Calculated properties

r2SCAN+U predicts that PdCoF6 (space group R-3, No. 148) has a bulk-to-shear modulus ratio of 1.40, a vl of 4.20 km s⁻¹, a transverse sound velocity of 2.54 km s⁻¹, a mean acoustic wave velocity of 2.81 km s⁻¹, a Debye temperature of 364 K and a κph,min of 0.98 W/m·K.
TM predicts that Al4W3 (space group I4/mmm, No. 139) (lattice fixed to that of W3Si4) has a computed energy band gap of 0.0 eV.
r2SCAN meta-GGA predicts that ordered CrAs0.5P0.5 (space group Pmmn, No. 59) has a maximum integrated spin magnetization within an atomic sphere of 2.64 μ_B and an energy of the lowest competing magnetic order relative to the lowest altermagnetic order of -28 meV per magnetic atom.
DFT (PBEsol) gives a (010)-oriented slab of NbTa2AsP2 (approximately 15 Å in thickness, {10-10}-oriented in the parent hexagonal frame, vanadium in place of the outermost tantalum) a near-Fermi-level density of states (DOS, window half-width ≈ 0.2 eV) of 0.525 states/eV per atom, a spin polarisation in the vicinity of the Fermi level of 2.29 % and a highest spin moment of any atom of 1.272 μ_B.